Task: estimate the rMS-RPBEl result for cubic PtCuMnMg (F-43m) (remark: not the ground state).
Answer: volume of the conventional unit cell (16 atoms) 237.3 Å³